Computed values

Q: What does DFT (PBEsol) give for cesium silver zirconium selenide (Cs2Ag2ZrSe4) [C222, no. 21] (remark: without LO-TO splitting)?
A: The highest Γ-point phonon frequency is 274 1/cm.

Task: estimate the HISS result for the (110) surface of MgScZnIn [F-43m] (21.6 Å film).
Answer: theoretical bandgap energy 0.00 eV

Task: estimate the r2SCAN meta-GGA result for YRu2Zn20 intermetallic [Fd-3m, no. 227].
Answer: shortest Ru–Zn bond length 2.49 Å, nearest-neighbour Zn–Zn distance 2.62 Å and shortest Y–Zn bond length 3.04 Å

Q: What does r2SCAN meta-GGA give for platinum indium sulfide (Pt2InS3) [P-3m1, no. 164]?
A: The EFG tensor eigenvalue Vzz for In is -8.01 ×10²¹ V/m², the asymmetry parameter of the electric field gradient at In is 0.00, the magnitude of CQ(In) is 149 MHz, the position of the highest-frequency peak in the indium NQR spectrum is 24.9 MHz, the EFG tensor eigenvalue Vzz for S is -4.75 ×10²¹ V/m² and the asymmetry parameter of the electric field gradient at S is 0.47.

Q: What does r2SCAN meta-GGA give for TaRhGe [P-6m2]?
A: The g(EF) is 0.21 per eV per atom.

Q: What does r2SCAN meta-GGA give for LiMg2TaN3F [Amm2, no. 38]?
A: The atomic volume is 9.8 A^3/atom.

Q: What does HSE06+BSE give for hafnium orthosilicate [I4_1/amd, no. 141] ((001)-plane biaxial strain: +1%, cell clamped out of plane) (remark: doubtful: the k-points may have missed a band edge, or a crossing of bands)?
A: The binding energy of the first direct exciton is 1.071 eV.

Q: What does r2SCAN meta-GGA give for scandium chromium boride (ScCrB4) [Pbam, no. 55]?
A: The shear modulus of elasticity is 215 GPa, the E is 485 GPa, the Poisson's ratio (μ) is 0.13, the calculated density is 4.32 g/cm^3, the bulk modulus −V(∂P/∂V) is 216 GPa and the elastic anisotropy index Aᵁ is 0.08.

Q: What does r²SCAN+rVV10 give for potassium tetrachloroplumbate(II) [Pbam, no. 55]?
A: The EFG tensor eigenvalue Vzz for K is 1.11 ×10²¹ V/m², the asymmetry parameter of the electric field gradient at K is 0.56, the magnitude of CQ(K) is 1.62 MHz, the position of the highest-frequency peak in the potassium NQR spectrum is 0.851 MHz, the EFG tensor eigenvalue Vzz for Pb is -12.4 ×10²¹ V/m² and the asymmetry parameter of the electric field gradient at Pb is 0.84.

Q: What does r²SCAN+U give for hafnium titanium fluoride (HfTiF6) [R-3m, no. 166]?
A: The Ti-projected spin moment magnitude from a calculation with spin-orbit coupling is 1.41 μ_B.

Q: What does r²SCAN+rVV10 give for amorphous Ta0.58Nb0.34Ti0.08O2.46 (remark: a learned potential made the glass)?
A: The mass density (ρ) is 6.067 g/cm^3, the E is 81.947 GPa, the average coordination number of the cations is 5.576, the mean bond distance is 1.952 Å and the per-atom formation energy is -2.967 eV per atom.

Task: estimate the r²SCAN with HSE06 band edges result for the Ni_i defect in beta-gallia (remark: further charges may be stable).
Answer: number of unpaired electrons (q = +4) 0.00, number of unpaired electrons (q = +3) 3, number of unpaired electrons (q = +1) 1 and number of unpaired electrons (q = 0) 0.00

Q: What does r2SCAN meta-GGA give for gallium aluminum phosphide (GaAlP2) [P3m1, no. 156]?
A: The min. optical phonon freq. at Γ (imag. as negative) is 99.50 1/cm, the direction-averaged lattice contribution to the thermal conductivity at room temperature is 57.21 W m-1 K-1, the κL (⊥ c, 300 K) is 61.86 W m-1 K-1, the phonon thermal conductivity along the c-axis at room temperature is 47.93 W m-1 K-1 and the mean κ_lat of the monoisotopic crystal at room temperature is 58.57 W m-1 K-1.

Task: estimate the DFT (PBEsol) result for VTaSiC3 [P3m1, no. 156] (+1% [1-100] uniaxial strain, lateral dimensions fixed).
Answer: DOS near EF (about ±0.2 eV) 0.464 states/eV per atom, total energy per atom referenced to zero strain 1.222 meV/atom and uniaxial tensile stress (negative in compression) 3.445 GPa

Q: What does r²SCAN with HSE06 band edges give for a HfIr3 contact on InAs(110) (remark: this method failed its lab check)?
A: The n-type Schottky barrier height is -0.43 eV and the p-type Schottky barrier height is 0.68 eV.

Task: estimate the r2SCAN meta-GGA result for yttrium hafnium tin nitride (Y2Hf2Sn2N) [I4/mmm, no. 139].
Answer: B0 104 GPa

Q: What does r²SCAN+rVV10 give for copper vanadium fluoride (CuV2F12) [P-1, no. 2]?
A: The atomic volume is 11.9 A^3/atom.

Task: estimate the r²SCAN+rVV10 result for amorphous Al0.68Mg0.22Si0.1O1.44 (remark: a learned potential made the glass).
Answer: harmonic heat capacity at 500 K 1.02 kJ/(kg K) and harmonic heat capacity at 600 K 1.08 kJ/(kg K)

Experimentally, PbS (phase not stated) has a zone-centre LO phonon of 26.3 meV (4.2 K, tunnel diode conductance).
Task: estimate the r²SCAN+rVV10 and r²SCAN result for PbS [Pnma].
Answer: strongest IR peak position 99 1/cm, integrated molar absorption coefficient of the strongest IR band 637 km/mol, total IR intensity 1536 km/mol and max. polar LO freq. 259 1/cm

Task: estimate the r2SCAN meta-GGA result for stillwellite-type calcium borophosphate.
Answer: ratio of bulk modulus to shear modulus 1.79, longitudinal elastic wave velocity (vl) 7.69 km/s, transverse elastic wave velocity vt 4.35 km/s, average elastic wave velocity vm 4.84 km/s, Debye temp. 655 K and glass limit of κ_lat 1.9 W m-1 K-1

Q: What does r²SCAN+rVV10 and r²SCAN give for HfGeTe4 [Cmc2_1, no. 36]?
A: The max. thickness-shear k² is 3.7 %, the largest effective transverse piezoelectric coefficient of a clamped film is 0.23 C/m² and the maximum energy harvesting figure of merit is 0.46 GPa.

Q: What does r2SCAN meta-GGA give for CaB2O(OH)6·2H2O [P-1]?
A: The band gap Eg neglecting spin-orbit coupling (r2SCAN) is 6.00 eV.

Q: What does r²SCAN+rVV10 give for hafnium vanadium telluride (HfVTe4) [P2/m, no. 10]?
A: The shortest V–Te bond length is 2.75 Å and the shortest Hf–Te bond length is 2.85 Å.

Q: What does r2SCAN meta-GGA give for Al2TiN3 [P-3m1]?
A: The B0 is 279 GPa.